Calculated properties

| compound | space group | method | remark | result |
|---|---|---|---|---|
| tetragonal lanthanum bismuth telluride (La2BiTe3) | P-4m2 | r2SCAN+rVV10 | - | conventional cell volume (6 atoms) 193.3 Å³; volume per atom 32.22 Å³ |
| BaRuPtO6 | P-31c | DFT-PBEsol | - | unit cell volume (18 atoms) 267.1 Å³ |
| monoclinic strontium neodymium ruthenium oxide (Sr2NdRuO6) | C2/m | r2SCAN+rVV10 | - | volume of the unit cell 286.6 Å³; number of formula units Z 2 |
| orthorhombic BaMnF4 (barium manganese tetrafluoride) | Cmc2_1 | r2SCAN+D4 | - | volume of the conventional unit cell 384.2 Å³; number of atoms in the cell 24 |
| rhombohedral sodium indium selenide (NaInSe2) | R-3m | DFT (r2SCAN) | - | unit cell volume (hexagonal axes, 12 atoms) 287.9 Å³ |
| GdSnTe | P4/nmm | DFT (r2SCAN) | - | volume of the conventional unit cell (Z = 2) 173.2 Å³ |
| orthorhombic ordered Ga0.25Sc0.75N | Cmmm | DFT-PBE | - | volume of the unit cell (16 atoms) 178.6 Å³ |
| Li3ZnInSi2 | Pmm2 | r2SCAN+rVV10 | - | unit cell volume 114.5 Å³; number of formula units Z 1 |
| tetragonal actinium bismuth oxide (Ac2BiO2) | I4/mmm | DFT (r2SCAN) | - | unit cell volume (Z = 2) 261.0 Å³ |
| rhombohedral MnFe3 intermetallic | R-3m | DFT-PBEsol | - | cell volume V (hexagonal axes, Z = 3) 128.7 Å³ |
| Sc3GaO6 | R3 | DFT (LDA) | - | unit cell volume (hexagonal axes, Z = 3) 324.1 Å³; volume per atom 10.80 Å³ |
| orthorhombic NbWMo2 intermetallic | Cmm2 | r2SCAN+rVV10 | - | unit cell volume (Z = 2) 128.8 Å³ |
| chernovite-(Y) (yttrium orthoarsenate) | - | r2SCAN0 | - | volume of the conventional unit cell 309.4 Å³; number of formula units Z 4 |
| Na3In2(PO4)3 | C2/c | DFT (r2SCAN) | - | cell volume 960.0 Å³; number of atoms in the cell 80 |
| tetragonal barium lanthanum fluoride (BaLaF5) | P4/mmm | DFT (r2SCAN) | - | conventional cell volume 108.3 Å³; number of atoms in the cell 7 |
| orthorhombic Na2Ag2Sn intermetallic | Fdd2 | DFT (r2SCAN) | - | unit cell volume (40 atoms) 1009 Å³ |
| monoclinic Zn3BeSe2STe | Cm | DFT-PBEsol | - | unit-cell volume (16 atoms) 342.2 Å³; volume per atom 21.39 Å³ |
| hexagonal ordered Rb0.5K0.5Ba3 | P-6m2 | PET-OMat-S (machine-learned potential) | - | cell volume (8 atoms) 549.4 Å³ |
| CaCu2GaGe | I4mm | SG4 | - | unit cell volume 171.5 Å³; number of formula units Z 2; volume per atom 17.15 Å³ |
| Fe2P | P-62m | revPBE | - | volume of the unit cell 101.5 Å³; number of formula units Z 3 |
| tetragonal sodium barium platinum oxide (NaBa2PtO6) | P4/mmm | DFT (r2SCAN) | - | unit cell volume (10 atoms) 142.5 Å³ |
| zinc orthosilicate-II | - | rigid-ion Morse (force field) | - | volume of the conventional unit cell (28 atoms) 317.1 Å³ |
| cubic FePt (iron platinum) | Pm-3m | SCAN | not the ground state | volume of the unit cell (Z = 1) 27.46 Å³ |
| Ba2ZrPdO6 | Fm-3m | DFT (r2SCAN) | - | unit cell volume (Z = 4) 549.5 Å³ |
| monoclinic CuTe2I | P2_1/c | PET-OMAD-S+D3(BJ) (machine-learned potential) | doubtful: it relaxed to a cell whose proportions differ from the given one's by over 8% | unit cell volume 423.3 Å³; number of atoms in the cell 16 |
| hexagonal palladium ruthenium cobalt germanide (Pd2RuCoGe2) | P-6m2 | DFT-PBEsol | - | unit-cell volume 81.23 Å³; number of atoms in the cell 6 |
| orthorhombic calcium zinc germanide (Ca2ZnGe) | Fmmm | PBE+D3 | - | unit cell volume 735.1 Å³; number of atoms in the cell 32 |
| trigonal yttrium copper telluride (YCuTe2) | P3m1 | DFT (r2SCAN) | - | unit cell volume (Z = 1) 112.8 Å³ |
| monoclinic hafnium titanium selenide (Hf2TiSe4) | C2/m | DFT (r2SCAN) | - | unit cell volume 301.8 Å³; number of formula units Z 2 |
| La2GeS5 | Pbam | DFT (r2SCAN) | - | conventional cell volume (16 atoms) 349.7 Å³ |
| orthorhombic PdCs2F3Cl | Amm2 | PET-MAD-S 1.6 (machine-learned potential) | - | cell volume (Z = 2) 362.9 Å³ |
| cubic samarium copper iron oxide (SmCu3Fe4O12) | Im-3 | r2SCAN+U | - | volume of the unit cell 402.8 Å³; number of formula units Z 2 |